Calculated properties

According to rSCAN, niobium iron antimonide (NbFeSb) (space group F-43m, No. 216) has a conventional cell volume of 207.4 Å³ and a number of atoms in the cell of 12. At the r2SCAN meta-GGA level, Cs4CaCdO4 (space group P2_12_12, No. 18) shows a unit cell volume of 487.4 Å³, a number of formula units Z of 2 and a volume per atom of 24.37 Å³. According to DFT (PBEsol), zinc-blende MgSe (space group F-43m) has a conventional cell volume of 209.3 Å³, a number of formula units Z of 4 and a volume per atom of 26.16 Å³. According to r2SCAN meta-GGA, Cs2KMoBr3Cl3 (space group Fmm2, No. 42) has a volume of the conventional unit cell of 1377 Å³ and a number of formula units Z of 4. According to DFT (PBEsol), Ti2V2Si3Pd (space group Pmmm, No. 47) has a conventional cell volume of 107.6 Å³ and a number of atoms in the cell of 8. At the PET-OMat-S (machine-learned potential) level, Cs2IrClBr5 (space group I4mm, No. 107) shows a volume of the conventional unit cell (18 atoms) of 651.7 Å³. At the DFT (PBE) level, Heusler MnAu2Al shows a unit-cell volume (16 atoms) of 260.7 Å³. According to DFT (PBE), CaCuSn (space group Pnma, No. 62) has a cell volume (12 atoms) of 269.9 Å³. According to PET-OMat-S (machine-learned potential), tungsten phosphide (WP) (space group P-6m2, No. 187) has a unit cell volume (2 atoms) of 29.21 Å³. According to PBEsol+D3, BaCaTe2 (space group P4/mmm, No. 123) has a unit cell volume of 146.1 Å³, a number of formula units Z of 1 and a volume per atom of 36.52 Å³. According to r2SCAN+U+rVV10, AuCrF7 (space group C2/c, No. 15) has a cell volume V (36 atoms) of 459.7 Å³. At the r2SCAN meta-GGA level, SrNb6Sn6 (space group P6/mmm, No. 191) shows a volume of the unit cell of 285.2 Å³ and a number of formula units Z of 1. According to rSCAN, In2PAs (space group P-4m2) has a unit cell volume of 108.2 Å³, a number of atoms in the cell of 4 and a volume per atom of 27.06 Å³. According to r2SCAN meta-GGA, half-Heusler LuAuSn has a unit cell volume (Z = 4) of 288.8 Å³ and a volume per atom of 24.07 Å³. According to r2SCAN meta-GGA, La8RuRh3 (space group C222, No. 21) has a volume of the unit cell of 793.9 Å³, a number of formula units Z of 2 and a volume per atom of 33.08 Å³. At the HSE06 hybrid DFT level, La2CuBiS5 (space group Ima2, No. 46) shows a unit cell volume (Z = 4) of 784.5 Å³ and a volume per atom of 21.79 Å³.